{"formula": "Li4Sr4Sb3As", "sg": "Pm", "xc": "r²SCAN+rVV10", "volume of the unit cell [Å³]": 313.8, "number of atoms in the cell": 12}
{"formula": "cubic antiperovskite Mg3PN", "xc": "DFT (r2SCAN)", "volume of the unit cell [Å³]": 71.90, "number of formula units Z": 1, "volume per atom [Å³]": 14.38}
{"formula": "ScBiO4", "sg": "P2/c", "xc": "MACE-MPA-0 (machine-learned potential)", "volume of the unit cell (12 atoms) [Å³]": 159.2}
{"formula": "Mg5Ag3", "sg": "Cmmm", "xc": "DFT (r2SCAN)", "volume of the unit cell [Å³]": 299.9, "number of formula units Z": 2}
{"formula": "SrPd2As2", "sg": "I4/mmm", "xc": "MS2", "volume of the unit cell [Å³]": 195.8, "number of atoms in the cell": 10}
{"formula": "Mg4La2PtAg", "sg": "Amm2", "xc": "PET-OMAD-S (machine-learned potential)", "volume of the unit cell (Z = 2) [Å³]": 379.4}
{"formula": "SrPd2BiP", "sg": "I4mm", "xc": "MACE-MPA-0 (machine-learned potential)", "volume of the unit cell (Z = 2) [Å³]": 223.5}
{"formula": "beta-brass (CuZn)", "sg": "Pm-3m", "xc": "DFT (r2SCAN)", "volume of the unit cell (Z = 1) [Å³]": 25.01}
{"formula": "Zn4GaSn", "sg": "Pmmm", "xc": "PET-OMat-S (machine-learned potential)", "volume of the unit cell (Z = 1) [Å³]": 109.0}
{"formula": "YRu2Si2", "sg": "I4/mmm", "xc": "PET-MAD-S 1.6 (machine-learned potential)", "volume of the unit cell [Å³]": 164.2, "number of formula units Z": 2}
{"formula": "InAlN2", "sg": "P3m1", "xc": "PET-MAD-S 1.6 (machine-learned potential)", "volume of the unit cell [Å³]": 51.50, "number of formula units Z": 1}
{"formula": "BaZnGe", "sg": "P63/mmc", "xc": "DFT (LDA)", "volume of the unit cell [Å³]": 155.3, "number of atoms in the cell": 6}
{"formula": "thiospinel CuRh2S4", "xc": "PBE0", "volume of the unit cell [Å³]": 940.2, "number of atoms in the cell": 56}
{"formula": "C6H8N8O8", "sg": "C2/m", "xc": "HSE06+D3", "volume of the unit cell [Å³]": 576.0, "number of formula units Z": 2, "volume per atom [Å³]": 9.601}
{"formula": "Co2RuSi6", "sg": "P-3m1", "xc": "PET-OMat-S (machine-learned potential)", "volume of the unit cell (Z = 1) [Å³]": 122.7}
{"formula": "dihafnium sulfide (Hf2S)", "sg": "P63/mmc", "xc": "LAK", "volume of the unit cell (6 atoms) [Å³]": 119.1}